Computed values

formula, space group, system, method, remark, result, experiment
Ba1 Ge1 Li2 S2 Se2, No. 42, at the lattice parameters of Li₂PbGeSe₂S₂, DFT-PBEsol, without LO-TO splitting, top zone-centre optical mode 397 cm^-1, -
Ti-V-Ir compound TiVIr₂, No. 63, -, DFT-r2SCAN, -, N(EF) 0.55 per eV per atom, -
amorphous 85Ta₂O₅·15Al₂O₃, -, -, r2SCAN+rVV10, a learned potential made the glass, mass density (ρ) 7.03 g/cm³, -
Sr6NiIr, C2/m, -, r2SCAN+rVV10, -, stacking period per layer in the parent crystal 6.36 Å; shortest distance between atoms in adjacent layers 4.36 Å, -
MnPaReO₆ (manganese protactinium rhenium oxide), No. 163, -, r2SCAN+U, -, V/N 12.8 Å3/atom, -
Hg₃CdSe₄ (mercury cadmium selenide), No. 31, -, r2SCAN+rVV10, -, calculated density 7.40 g/cm³; decomposition energy (negative if stable) 25 meV per atom; cohesion energy 2.14 eV atom⁻¹, -
SrV2O5, Pmmn, -, r2SCAN+U shifted to the HSE06 gap, -, long-wavelength index of refraction 1.98; ion-clamped dielectric constant 3.91; refractive index n (λ = 589 nm) 2.03; zero-frequency electronic birefringence Δn(0) 0.142; Δn at 589 nm 0.135; V-number 24, -
chromium gallium carbide, No. 194, -, DFT-r2SCAN, -, maximum local moment m_max 1.84 Bohr magnetons; spontaneous magnetization 0.00 T; abs(P(EF)) 0.00 %; energy gain of the FM state over the most stable alternative spin configuration -102 meV per magnetic atom, -
Ag2 La2 O2 Se1 Te1, No. 99, -, DFT-r2SCAN, signs depend on the cell's orientation, ionic contribution to the Pockels coefficient r33 0.93 pm/V; ionic contribution to the Pockels coefficient r13 -0.17 pm/V; ionic contribution to the Pockels coefficient r51 0.54 pm/V, -
MgCdIn₄O₈ (magnesium cadmium indium oxide), No. 160, "neutral V_O (next to 3 In and 1 Mg), 28-atom supercell, referenced to the pure elements", DFT-PBEsol, -, formation energy 4.31 eV, -
Cu-In compound Cu₂In₃, No. 164, -, DFT-PBEsol, -, lowest zone-center optical phonon frequency (negative if imaginary) 70.12 cm^-1, -
barium fluorogermanate, No. 166, Al_Ge, DFT-HSE06, further charges may be stable, (1-/0) defect level above the top of the valence band 1.46 eV; (1-/0) defect level below the bottom of the conduction band 7.10 eV, -
Zr-Co-Al compound Zr₂Co₂Al, No. 65, -, DFT-r2SCAN, -, Neel temperature 396 K; mean-field critical temperature 502 K; energy span of the magnon dispersion 659 meV; maximum magnon velocity 190 km/s, -
Ru₂ZrSi (ruthenium zirconium silicide), No. 225, 600 K, DFT-r2SCAN, -, phonon thermal conductivity (κph) 8.1 W m⁻¹ K⁻¹; kL (no isotope scattering) 8.6 W m⁻¹ K⁻¹; phonon thermal conductivity for a grain size of 100 nm 6.7 W m⁻¹ K⁻¹; phonon thermal diffusivity Dph 2.9 mm²/s; ρc_v 2.75 MJ/(m³ K); heat-capacity-weighted anharmonic phonon linewidth as a percentage of frequency 1.3, -
Fe-Co compound Fe₃Co, No. 74, -, r2SCAN with spin–orbit coupling, -, magnetic anisotropy energy (MAE) 0.014 meV per magnetic atom; magnetic hardness parameter 0.20; μ₀M_spin 2.49 T, Fe3Co (phase not stated): saturation magnetisation = 2.504 T (298 K)
La₃PdO₆ (lanthanum palladium oxide), No. 148, -, DFT-r2SCAN, -, energy above the convex hull 93 meV per atom; cohesion energy 6.15 eV atom⁻¹; calculated density 6.63 g/cm³, -
AgAuS₄ (silver gold sulfide), No. 13, -, DFT-r2SCAN, without LO-TO splitting, top zone-centre optical mode 478 cm^-1, -
RbSn₂Br₅ (rubidium tin bromide), No. 140, -, r2SCAN+rVV10, -, occupied Br 4p band centre relative to the VBM -1.88 eV, -
TiNiGe, Pnma, -0.75% biaxial strain in the (001) plane, HISS, -, "strain energy per atom 1.590 meV per atom; average in-plane normal stress (+ tensile, − compressive) -2.596 GPa", -
MgYPt6, P4/mmm, "neutral Pt-on-Mg antisite, 32-atom cell, from the pure elements", DFT-PBEsol, -, formation energy 2.67 eV, -
Mg₂MnBr₆ (magnesium manganese bromide), No. 162, -, r2SCAN+U+rVV10, -, electron DOS effective mass 9.7 m₀; CB effective density of states at 300 K 7.6e+20 per cm³; energy separation to the next conduction band of the same spin 0.00 eV; valence-band hole effective mass 9.1 m₀; effective hole mass for density of states calculations 20 m₀; effective DOS Nv (T = 300 K) 2.3e+21 per cm³, -
Rb2Np(PO4)2, P-3, -, DFT-r2SCAN, -, magnetic moment per atom 0.00 μ_B/atom, -
BeCuGaSe3, Cc, +1% biaxial strain in the (001) plane, DFT-PBEsol, -, V/N 20.1 Å3/atom, -
ZrTi₃C₂ (zirconium titanium carbide), No. 164, -, DFT-r2SCAN, -, theoretical energy band gap 0.00 eV, -
tetraindium tritelluride, No. 58, -, r2SCAN+rVV10, -, Δa/a (%) per 1% ΔV/V 0.32; percent change in lattice parameter b per 1% change in volume 0.60; percent change in lattice parameter c per 1% change in volume 0.09, -
BaZrAs, P4/nmm, -, r2SCAN+rVV10, -, V/N 32.5 Å3/atom, -
matlockite (lead chloride fluoride), No. 129, -, DFT-r2SCAN, -, incompressibility 54 GPa, -
Mn₇GaN₂ (manganese gallium nitride), No. 123, -, DFT-r2SCAN, -, on-site magnetic moment m_Ga -0.09 Bohr magnetons; on-site magnetic moment m_N -0.04 Bohr magnetons, -
BaMn₂Fe₄O₁₁ (barium manganese iron oxide), No. 9, -, r2SCAN+U, -, energy above the convex hull 0.0 meV per atom; calculated density 5.47 g/cm³, -
MnRu₂Sb (manganese ruthenium antimonide), No. 225, -, MACE-MPA-0 (machine-learned potential), -, V/N 15.1 Å3/atom, -
CaCuSnS₂ (calcium copper tin sulfide), No. 129, -, DFT-r2SCAN, -, calculated density 4.34 g/cm³; decomposition energy (negative if stable) 365 meV per atom; cohesion energy 3.84 eV atom⁻¹; DOS at the Fermi level 0.44 per eV per atom, -
Nb₂CoSi₂ (niobium cobalt silicide), No. 71, -, DFT-r2SCAN, -, spontaneous magnetization 0.067 T; spin polarisation at the Fermi level -22 %, -